| crystal | space group | system | functional | remark | result |
|---|---|---|---|---|---|
| Sc6TeO12 | R-3, #148 | at 600 kelvin | r2SCAN meta-GGA | - | cutoff frequency for 50% of the phonon heat transport 77 1/cm; cutoff frequency for 90% of the phonon heat transport 280 1/cm |
| Rh2LaBaSb2 | P-3m1, #164 | - | r2SCAN+rVV10 | - | occupation n_5p per Ba atom 6.0; Ba 5p-band center vs. EF (occupied states) -13.46 eV; occupation n_5d per La atom 2.0; La 5d-band center vs. EF (occupied states) -2.30 eV; occupation n_4f per La atom 0.2; La 4f-band center vs. EF (occupied states) -1.42 eV |
| P63/mmc Nb2AlC(0001) on P63/m Ba4Ta2O9(0001) | - | - | r2SCAN+rVV10 | this method failed a lab check: work of separation | interfacial work of separation 0.286 J m-2 |
| FeBiO | P2/c, #13 | - | r2SCAN+rVV10 | - | E_hull 233 meV/atom; cohesive energy 4.19 eV per atom; crystallographic density Dx 8.45 g cm⁻³; formation energy with SOC -0.746 eV per atom |